{"formula": "Ce3Te4", "sg": "#220", "xc": "MACE-MPA-0 (machine-learned potential)", "volume of the conventional unit cell [Å³]": 864.7, "number of atoms in the cell": 28}
{"formula": "Ta8Co3NiAl12", "sg": "#166", "xc": "EAM (force field)", "remark": "doubtful: it relaxed to a cell whose proportions differ from the given one's by over 8%", "volume of the conventional unit cell (hexagonal axes, Z = 3) [Å³]": 1150}
{"formula": "Zn2ScPd3", "sg": "#123", "xc": "BEEF-vdW", "volume of the conventional unit cell (6 atoms) [Å³]": 96.25}
{"formula": "ScSiTe", "sg": "#164", "xc": "r2SCAN+rVV10", "volume of the conventional unit cell [Å³]": 145.3, "number of atoms in the cell": 6}